Computed values

Ni2MnFe in C2 / SevenNet-0 (machine-learned potential) / unit cell volume 267.4 Å³ / number of formula units Z 6
Cu2AlBiO6 in R3 / MACE-MPA-0 (machine-learned potential) / unit cell volume (hexagonal axes) 332.7 Å³ / number of atoms in the cell 30